BiBr3 (R-3)
functional: rVV10
cell volume V (hexagonal axes, 24 atoms): 846.6 Å³

wurtzite AlP (P6$_{3}$mc, No. 186)
functional: LDA
volume of the conventional unit cell: 80.36 Å³
number of atoms in the cell: 4

chromium osmium oxide Cr$_{2}$OsO$_{6}$ (P4$_{2}$/mnm, No. 136)
functional: r2SCAN
unit cell volume: 181.3 Å³
number of atoms in the cell: 18
volume per atom: 10.07 Å³

intermetallic Y$_{4}$Pt$_{4}$Ga (C2/m, No. 12)
functional: r2SCAN
unit cell volume: 389.3 Å³
number of atoms in the cell: 18

tungsten nickel phosphide WNi$_{3}$P$_{4}$ (P-6m2, No. 187)
functional: r2SCAN+rVV10
volume of the conventional unit cell: 103.4 Å³
number of formula units Z: 1
volume per atom: 12.93 Å³

SnCSi (P3m1, No. 156)
functional: PBE
cell volume: 227.8 Å³
number of formula units Z: 4

Y$_{2}$LiKGe$_{2}$S$_{6}$ (R-3, No. 148)
functional: r2SCAN+rVV10
unit cell volume (hexagonal axes): 872.6 Å³
number of formula units Z: 3

Pd2Co2Ni2SiGe2 (Pm)
functional: SevenNet-0 (machine-learned potential)
unit cell volume (9 atoms): 115.8 Å³
volume per atom: 12.87 Å³

Tl (Im-3m, No. 229)
functional: PBEsol
unit cell volume (2 atoms): 57.36 Å³

copper chromium fluoride Cu$_{4}$CrF$_{15}$ (C2/c, No. 15)
functional: r2SCAN+U
unit-cell volume: 883.2 Å³
number of atoms in the cell: 80

CdGa2S4 (P-42m)
functional: HSE03
cell volume V (7 atoms): 160.4 Å³

praseodymium boride PrB$_{6}$ (Pm-3m, No. 221)
functional: revTPSS
unit cell volume (7 atoms): 70.14 Å³

beta-AlK$_{3}$F$_{6}$
functional: rev-vdW-DF2
unit cell volume (Z = 10): 1529 Å³

Ti2GaN (P63/mmc)
functional: PET-OMAD-S (machine-learned potential)
unit cell volume (Z = 2): 101.2 Å³
volume per atom: 12.65 Å³

CaTlGeCl$_{5}$ (C2/c, No. 15)
functional: r2SCAN+rVV10
volume of the conventional unit cell: 954.6 Å³
number of atoms in the cell: 32

silver chromium oxide AgCrO$_{4}$ (P2$_{1}$/c, No. 14)
functional: r2SCAN
unit-cell volume (Z = 4): 335.5 Å³
volume per atom: 13.98 Å³

BAl$_{2}$P$_{2}$As (I-4m2, No. 119)
functional: LDA
volume of the conventional unit cell: 210.2 Å³
number of formula units Z: 2

Ga$_{3}$InPAs$_{3}$ (Pm, No. 6)
functional: PBEsol
volume of the unit cell: 186.7 Å³
number of formula units Z: 1
volume per atom: 23.34 Å³

Mn3Pt12Al (P4/mmm)
functional: r2SCAN
unit-cell volume: 238.1 Å³
number of atoms in the cell: 16

holmium molybdenum carbide Ho$_{2}$Mo$_{2}$C$_{3}$ (C2/m, No. 12)
functional: r2SCAN
conventional cell volume (14 atoms): 204.3 Å³

Na2Li2Sr2CaSi2N6 (P1)
functional: r2SCAN
cell volume: 202.8 Å³
number of atoms in the cell: 15

cobalt nickel silicide CoNi$_{3}$Si$_{8}$ (Pm-3m, No. 221)
functional: r2SCAN
unit cell volume (Z = 1): 153.2 Å³

TaSi$_{7}$C$_{3}$Ge$_{5}$ (R3m, No. 160)
functional: PBEsol
unit-cell volume (hexagonal axes, Z = 3): 816.2 Å³

intermetallic ScMg$_{2}$Cu (Cmcm, No. 63)
functional: r2SCAN
cell volume V (Z = 4): 313.8 Å³

rubidium potassium copper hydride RbKCu$_{2}$H$_{4}$ (F-43m, No. 216)
functional: PBEsol
volume of the conventional unit cell: 444.8 Å³
number of formula units Z: 4
volume per atom: 13.90 Å³

zinc-blende InAs (F-43m, No. 216)
functional: PW91
cell volume (8 atoms): 235.3 Å³
volume per atom: 29.41 Å³

palladium silicide Pd$_{3}$Si (R-3c, No. 167)
functional: PBEsol
unit cell volume (hexagonal axes, 24 atoms): 337.0 Å³
volume per atom: 14.04 Å³

Pd2Ga3 (P-3m1)
functional: optB88-vdW
volume of the conventional unit cell: 86.08 Å³
number of atoms in the cell: 5
volume per atom: 17.22 Å³

TaInN$_{2}$O (C2/m, No. 12)
functional: PET-OMat-S (machine-learned potential)
conventional cell volume (Z = 4): 249.9 Å³

cesium barium cadmium sulfide Cs$_{2}$BaCd$_{2}$S$_{4}$ (C2/m, No. 12)
functional: PET-OMat-S (machine-learned potential)
cell volume V (Z = 2): 603.7 Å³

manganese cadmium aluminum oxide MnCdAl$_{4}$O$_{8}$ (F-43m, No. 216)
functional: PBEsol
volume of the unit cell: 571.1 Å³
number of atoms in the cell: 56

HgI$_{2}$O$_{6}$ (P3, No. 143)
functional: PBEsol
volume of the unit cell (Z = 3): 422.3 Å³